Calculated properties

Task: estimate the PET-MAD-S 1.6 (machine-learned potential) result for RaSrMgMoO6 (space group F-43m, cubic).
Answer: cell volume 518.5 Å³ and number of atoms in the cell 40

Q: What does PBEsol give for Rb3CrF6 (space group Fm-3m, cubic)?
A: The cell volume (Z = 4) is 728.7 Å³.

Q: What does HSE06 give for monoclinic wolframite-type copper tungstate (space group P2/c, monoclinic) (remark: not the ground state)?
A: The cell volume is 131.8 Å³ and the number of atoms in the cell is 12.

Task: estimate the HSE06 result for ScAgO2 (space group P3m1, trigonal).
Answer: cell volume 52.62 Å³ and number of atoms in the cell 4

Task: estimate the r²SCAN result for La8LuSc7SbAsSe12S8Br2 (space group P1).
Answer: cell volume (Z = 1) 1020 Å³

Task: estimate the r²SCAN result for CsMg2Mn2As3 (space group P4mm, tetragonal).
Answer: cell volume 203.9 Å³ and number of atoms in the cell 8

Task: estimate the PBEsol result for Ru5NiAl6 (space group Cmmm, orthorhombic).
Answer: cell volume 311.1 Å³, number of formula units Z 2 and volume per atom 12.96 Å³

Task: estimate the PET-OMAD-S+D3(BJ) (machine-learned potential) result for InGa2Al3SbP5 (space group R3, rhombohedral).
Answer: cell volume (hexagonal axes, Z = 3) 782.1 Å³

Q: What does PBEsol give for In3B2P5 (space group R-3m, rhombohedral)?
A: The cell volume (hexagonal axes, 30 atoms) is 551.4 Å³ and the volume per atom is 18.38 Å³.

Task: estimate the PET-MAD-S 1.6 (machine-learned potential) result for Hg2ZnSTe2 (space group I-4m2, tetragonal).
Answer: cell volume (12 atoms) 358.1 Å³ and volume per atom 29.84 Å³

Task: estimate the PET-OMAD-S (machine-learned potential) result for LiNa2CuSe2 (space group P-6m2, hexagonal).
Answer: cell volume (6 atoms) 118.3 Å³

Task: estimate the LAK result for Zn2SeTe (space group P3m1, trigonal).
Answer: cell volume (4 atoms) 107.5 Å³ and volume per atom 26.89 Å³

Task: estimate the r²SCAN result for CsSr3Zn3Si20 (space group P42/mmc, tetragonal).
Answer: cell volume 1119 Å³, number of formula units Z 2 and volume per atom 20.72 Å³

Q: What does r²SCAN give for La3Nb2N6 (space group I4/mmm, tetragonal)?
A: The cell volume (22 atoms) is 334.8 Å³.

Q: What does r2SCAN+rVV10 give for Cr2Si (space group Pmmn, orthorhombic)?
A: The cell volume is 353.4 Å³ and the number of formula units Z is 10.

Task: estimate the r²SCAN result for Zr3TiRh4 (space group P4/mmm, tetragonal).
Answer: cell volume 135.0 Å³, number of atoms in the cell 8 and volume per atom 16.87 Å³

Task: estimate the MACE-MPA-0 (machine-learned potential) result for GeTa2C2Sn (space group P3m1).
Answer: cell volume 101.0 Å³ and number of formula units Z 1

Task: estimate the LDA result for VSn2S3Se3 (space group Cm, monoclinic) (remark: doubtful).
Answer: cell volume 394.6 Å³ and number of atoms in the cell 18

Task: estimate the HSE06 result for WMoCrC3 (space group Amm2).
Answer: cell volume 114.1 Å³ and number of formula units Z 2

Q: What does r²SCAN give for Ti4AlInN2 (space group P-6m2, hexagonal)?
A: The cell volume is 109.8 Å³ and the number of formula units Z is 1.

Task: estimate the LAK result for rock-salt scandium monoselenide.
Answer: cell volume 168.9 Å³, number of atoms in the cell 8 and volume per atom 21.11 Å³

Q: What does PET-OMat-S (machine-learned potential) give for WRu6 (space group I4/mmm, tetragonal)?
A: The cell volume is 198.4 Å³, the number of formula units Z is 2 and the volume per atom is 14.17 Å³.

Q: What does r2SCAN+D3(BJ) give for Nb5Ag (space group Cmmm)?
A: The cell volume (Z = 2) is 210.2 Å³.

Task: estimate the BEEF-vdW result for ScTiP2 (space group R-3m, rhombohedral).
Answer: cell volume (hexagonal axes, Z = 3) 203.3 Å³